Calculated properties

Within PBEsol, Co2PdNi2 (C2/m) is found to have a mean distance from the Pd site to its 12 nearest neighbours of 2.538 Å.